DFT results

gadolinium boride (GdB12) (Fm-3m, No. 225) was studied in PBEsol (remark: other calculations of this phase find no net moment), where its total magnetic moment equals 6.83 μB/formula unit.